Task: estimate the r²SCAN shifted to the HSE06 gap result for RbTb(SeO4)2 (P-3) (remark: 4f levels left out).
Answer: optical absorption edge at 1 μm⁻¹ (direct transitions only) 6.69 eV, calculated offset of the absorption onset above the band gap 0.53 eV, optical absorption edge at 10 μm⁻¹ (direct transitions only) 7.19 eV, 589 nm absorption coefficient due to k-conserving transitions 0.00 per μm and ideal solar cell efficiency η (thickness L = 0.5 μm, direct absorption) 0.0 %

Q: What does r²SCAN+U shifted to the HSE06 gap give for Mn5Nb(PO4)6 (P1, triclinic)?
A: The optical absorption edge at 1 μm⁻¹ (direct transitions only) is 2.91 eV, the calculated offset of the absorption onset above the band gap is 0.13 eV, the optical absorption edge at 10 μm⁻¹ (direct transitions only) is 3.34 eV, the 589 nm absorption coefficient due to k-conserving transitions is 0.00 per μm and the ideal solar cell efficiency η (thickness L = 0.5 μm, direct absorption) is 5.4 %.

Task: estimate the r²SCAN shifted to the HSE06 gap result for CaY2Si3O10 (P-1, triclinic).
Answer: optical absorption edge at 1 μm⁻¹ (direct transitions only) 7.26 eV, calculated offset of the absorption onset above the band gap 0.44 eV, optical absorption edge at 10 μm⁻¹ (direct transitions only) 7.87 eV, 589 nm absorption coefficient due to k-conserving transitions 0.00 per μm and ideal solar cell efficiency η (thickness L = 0.5 μm, direct absorption) 0.0 %

Q: What does r²SCAN shifted to the HSE06 gap give for SrGd2F8 (C2/m, monoclinic)?
A: The optical absorption edge at 1 μm⁻¹ (direct transitions only) is 9.38 eV, the calculated offset of the absorption onset above the band gap is 0.18 eV, the optical absorption edge at 10 μm⁻¹ (direct transitions only) is 9.78 eV, the 589 nm absorption coefficient due to k-conserving transitions is 0.00 per μm and the ideal solar cell efficiency η (thickness L = 0.5 μm, direct absorption) is 0.0 %.

Q: What does r²SCAN shifted to the HSE06 gap give for CaSbAsO6 (P-31c)?
A: The optical absorption edge at 1 μm⁻¹ (direct transitions only) is 5.46 eV, the calculated offset of the absorption onset above the band gap is 0.37 eV, the optical absorption edge at 10 μm⁻¹ (direct transitions only) is 6.10 eV, the 589 nm absorption coefficient due to k-conserving transitions is 0.00 per μm and the ideal solar cell efficiency η (thickness L = 0.5 μm, direct absorption) is 0.0 %.

Task: estimate the r²SCAN shifted to the HSE06 gap result for Ba3SrY2Sb2O12 (R3, rhombohedral).
Answer: optical absorption edge at 1 μm⁻¹ (direct transitions only) 6.21 eV, calculated offset of the absorption onset above the band gap 0.49 eV, optical absorption edge at 10 μm⁻¹ (direct transitions only) 6.67 eV, 589 nm absorption coefficient due to k-conserving transitions 0.00 per μm and ideal solar cell efficiency η (thickness L = 0.5 μm, direct absorption) 0.0 %

Task: estimate the r²SCAN+rVV10 shifted to the HSE06 gap result for BSe (P-3m1).
Answer: optical absorption edge at 1 μm⁻¹ (direct transitions only) 3.97 eV, calculated offset of the absorption onset above the band gap 1.23 eV, optical absorption edge at 10 μm⁻¹ (direct transitions only) 4.18 eV, 589 nm absorption coefficient due to k-conserving transitions 0.00 per μm and ideal solar cell efficiency η (thickness L = 0.5 μm, direct absorption) 0.0 %

Q: What does r²SCAN shifted to the HSE06 gap give for K3La2PrO6 (C2/m, monoclinic) (remark: 4f levels left out)?
A: The optical absorption edge at 1 μm⁻¹ (direct transitions only) is 5.19 eV, the calculated offset of the absorption onset above the band gap is 0.01 eV, the optical absorption edge at 10 μm⁻¹ (direct transitions only) is 5.52 eV, the 589 nm absorption coefficient due to k-conserving transitions is 0.00 per μm and the ideal solar cell efficiency η (thickness L = 0.5 μm, direct absorption) is 0.0 %.